Computed values

- Li3Rh2PuS6 (space group C2/m): r2SCAN maximum spin moment within an atomic sphere 4.55 Bohr magnetons
- CaBiRuO$_{6}$ (space group P$\bar{3}$1c, trigonal): r2SCAN maximum spin moment within an atomic sphere 1.44 Bohr magnetons
- Sr11Os4O24 (space group C2/c): r2SCAN maximum spin moment within an atomic sphere 0.82 Bohr magnetons, average spin splitting within 1 eV below the valence band maximum 0.015 eV, mean spin splitting ⟨ΔE$_{s}$⟩ of the empty bands (lowest 1 eV) 0.014 eV
- NiSeO$_{4}$ (space group Pmn2$_{1}$, orthorhombic): r2SCAN+U maximum spin moment within an atomic sphere 1.73 Bohr magnetons, energy of the lowest competing magnetic order relative to the lowest altermagnetic order -5.2 meV per magnetic atom
- CaMnO2Cl (space group C2/m): r2SCAN+U maximum spin moment within an atomic sphere 3.25 Bohr magnetons
- Ti$_{5}$VAu$_{2}$ (space group P$\bar{4}$m2, tetragonal): r2SCAN maximum spin moment within an atomic sphere 1.63 Bohr magnetons
- TiPd$_{5}$Zn$_{4}$ (space group P4/mmm, tetragonal): r2SCAN maximum spin moment within an atomic sphere 0.62 Bohr magnetons
- tetragonal CeC$_{2}$ (space group I4/mmm, tetragonal): r2SCAN maximum spin moment within an atomic sphere 0.73 Bohr magnetons; vs experiment: ordered moment = 1.74 μB (tetragonal, for Ce, 4.2 K)
- HfFe$_{2}$Si$_{2}$ (space group Pbcm, orthorhombic): r2SCAN maximum spin moment within an atomic sphere 2.11 Bohr magnetons, energy of the lowest competing magnetic order relative to the lowest altermagnetic order -18 meV per magnetic atom
- FePd$_{9}$Al$_{2}$ (space group P4/mmm, tetragonal): r2SCAN maximum spin moment within an atomic sphere 3.56 Bohr magnetons
- TiCoNiGe (space group F$\bar{4}$3m, cubic): r2SCAN maximum spin moment within an atomic sphere 1.32 Bohr magnetons
- RbTi$_{5}$Se$_{8}$ (space group C2/m, monoclinic): r2SCAN maximum spin moment within an atomic sphere 0.73 Bohr magnetons